Computed values

At the MS-PBEl level, Mo2RuRh3Si2 in I4mm shows a unit cell volume of 215.3 Å³ and a number of formula units Z of 2.

At the r2SCAN+U level, UPbNa2Br8 in P2/m shows a cell volume V (12 atoms) of 418.3 Å³.